DFT results

* Sc$_2$Y$_2$Si$_2$N (I4/mmm, No. 139): r2SCAN magnetic moment 0.12 Bohr magnetons per atom
* AlZnSbTe (R3m, No. 160): HSE06+D3 magnetic moment 0.00 Bohr magnetons per atom
* Ir$_2$NbTi$_5$ (P$\bar{4}$m2, No. 115): r2SCAN magnetic moment 0.00 Bohr magnetons per atom
* Y2CuSe (Cmcm): r2SCAN magnetic moment 0.00 Bohr magnetons per atom